With DFT-r2SCAN, we obtain for monoclinic ordered TiPdSn₀.₅Ge₀.₅ (Pm) a me* of 1.10 mₑ.
Calculations on tetragonal Ir₃In (I4/mmm) with rev-vdW-DF2 yield a D(E) averaged from about 0.2 eV below to about 0.2 eV above EF of 0.630 states/eV per atom and a Fermi-surface average of vF of 2.616 10⁵ m/s.
With DFT-PBEsol, we obtain for γ-Ge₂SiN₄ (under biaxial strain of +3% in the (111) plane) a lowest optical phonon frequency at Γ (imaginary shown as negative) of 130.9 cm-1, an isotropic average of the lattice thermal conductivity tensor at room temperature of 26.32 W/m·K, a κph(300 K) perpendicular to the c axis of 24.86 W/m·K, a κph ∥ c at room temperature of 29.25 W/m·K and a direction-averaged lattice contribution to the thermal conductivity at room temperature with every element isotopically pure of 27.48 W/m·K.
With DFT-r2SCAN, we obtain for orthorhombic YNbRh₂Sb₂ (Pmn2₁) (remark: signs depend on the cell's orientation) a NLO coefficient d33 of -49.9 pm/V, a NLO coefficient d31 of 27.0 pm/V and a NLO coefficient d32 of -8.88 pm/V.
Calculations on cubic SrTiO₃ (100) deposited on cubic TmNiSb (100) with r2SCAN+rVV10 with HSE06 band edges (remark: 4f levels left out) yield a valence-band offset (film minus the substrate) of -3.29 eV and a conduction-band offset (film minus the substrate) of -0.33 eV.
Calculations on orthorhombic YCoS₃ (Pnma) with r2SCAN with spin–orbit coupling yield an energy separation of the spin-split valence bands of 0.00 meV, a spin-splitting coefficient αVB of 0.00 eV Å, a conduction-electron spin splitting of 0.00 meV and a conduction-band spin-splitting constant α of 0.00 eV Å.
Calculations on the monoclinic cobalt metagermanate (110) surface (O-terminated, with Co beneath) with r2SCAN+U yield a mean of the two principal surface stresses (tension positive) of 1.3 N/m.
Calculations on orthorhombic CeNiZn₂ (Cmcm) with DFT-r2SCAN yield a Ce 5d partial density of states at the Fermi level per eV per Ce atom of 0.52, a Ce 4f partial density of states at the Fermi level per eV per Ce atom of 2.34, a Ni 3d partial density of states at the Fermi level per eV per Ni atom of 0.24 and a Zn 3d partial density of states at the Fermi level per eV per Zn atom of 0.008.
Calculations on AgO (P21/c) with r2SCAN with spin–orbit coupling (remark: The undoped crystal's own electrons and holes change the coefficient by 10 μV/K or more up to 10¹⁹ per cm³ at 300 K, up to 10²⁰ at 600 K and up to 10²¹ at 900 K, and the second set's often at heavier doping and lower temperature too. Those values, of which some even have their sign reversed, hang on the gap, and on giving electrons and holes the same relaxation time. r2SCAN usually makes a gap too narrow. HSE06 gives these bands a gap of 0.84 eV) yield a thermoelectric power of the undoped crystal along its least conducting principal axis at room temperature of 129 uV/K, a thermoelectric power of the undoped crystal along its least conducting principal axis at 600 K of 117 uV/K and a thermoelectric power of the undoped crystal along its least conducting principal axis at 900 K of 93 uV/K.
Calculations on cubic Y₃Ga (Pm3̄m) with DFT (LDA) yield an E_f of -0.29 eV per atom.
Calculations on Rh2InSn2 (Pmmn) with DFT-r2SCAN yield a DOS at the Fermi level (SOC included) of 0.43 per eV per atom.
Calculations on cubic Ba₂TbReO₆ (Fm3̄m) with DFT-r2SCAN yield a G of 68.4 GPa, a modulus of elasticity of 179 GPa, a transverse contraction ratio of 0.31, a theoretical density of 8.01 g/cm³, a bulk modulus of elasticity of 156 GPa and an A^U of 0.14.
Calculations on TlBiP2Se6 (P21/c) with r2SCAN+rVV10 yield an E_f of -0.31 eV per atom.
Calculations on triclinic KHC₄O₄Cl₂ (P1) with r2SCAN shifted to the HSE06 gap yield a principal index of refraction at λ = 589 nm with vibration direction 42° from c of 1.58, a refractive index at 589 nm in a direction 51° from the b axis of 1.75 and a refractive index at 589 nm in a direction 39° from the b axis of 1.86.
Calculations on rhombohedral SrCo₂(AsO₄)₂ (R3̄) (temperature: 300 K) with r2SCAN+U yield a cutoff frequency for 50% of the phonon heat transport in 100 nm grains of 142 cm-1 and a cutoff frequency for 90% of the phonon heat transport in 100 nm grains of 381 cm-1.
Calculations on trigonal TlPu₂O₆ (P312) with r2SCAN+U yield an E_f of -2.40 eV per atom.
With DFT-r2SCAN, we obtain for Y5Fe2Cu (I4/mcm) an electric field gradient Vzz at Fe of 2.59 ×10²¹ V/m², an asymmetry parameter of the electric field gradient at Fe of 0.51, an electric field gradient Vzz at Cu of -0.07 ×10²¹ V/m², an asymmetry parameter of the electric field gradient at Cu of 0.00, an unsigned quadrupole coupling constant (QCC) of Cu of 0.383 MHz and a highest nuclear quadrupole resonance frequency of copper of 0.192 MHz.
With DFT-r2SCAN, we obtain for the orthorhombic NbCoB₂ (100) surface (Pnma) (terminated by 2 Co, with Nb beneath) a WF of 4.52 eV.
Calculations on orthorhombic FeTaSe₄ (Pmn2₁) with r2SCAN+rVV10 yield a theoretical density of 7.31 g/cm³.
With DFT-r2SCAN, we obtain for monoclinic LaAsP (P2₁/c) an electron occupation of the 5d subshell per lanthanum atom of 2.0, an electron occupation of the 4f subshell per lanthanum atom of 0.2, a La 4f-band center vs. VBM (occupied states) of -1.69 eV, an electron occupation of the 4s subshell per arsenic atom of 1.6, an As 4s-band center vs. VBM (occupied states) of -10.69 eV and an electron occupation of the 4p subshell per arsenic atom of 3.4.
With r2SCAN with spin–orbit coupling, we obtain for n-type carriers in cubic ordered Cd₀.₂₅Zn₀.₇₅Se (P4̄3m) an absolute Seebeck coefficient S(T = 300 K) at doping level N = 1e+18 cm⁻³ of -226 uV/K, an absolute Seebeck coefficient S(T = 300 K) at doping level N = 1e+19 cm⁻³ of -78 uV/K and an absolute Seebeck coefficient S(T = 300 K) at doping level N = 1e+20 cm⁻³ of -22 uV/K.
Calculations on GaAl3SbPAs2 (Imm2) (Imm2 order with 50% unlike pairs) with DFT-r2SCAN yield a relative energy E_rel (reference: Amm2 ordering) of 16.62 meV atom⁻¹.
With r2SCAN+rVV10, we obtain for amorphous hafnium silicon oxide (Si/(Hf+Si) = 0.18) (remark: a learned potential made the glass) an electronic dielectric constant of 3.95 and a zero-frequency dielectric constant of 15.5.
With r2SCAN+SOC, we obtain for orthorhombic Ta₄Nb₄MnFe (Cmmm) (uniaxial strain ε = +1.6% along [010]) a D(E) averaged from about 0.2 eV below to about 0.2 eV above EF of 0.687 states/eV per atom and a uniaxial stress (+ tensile, − compressive) of 3.591 GPa.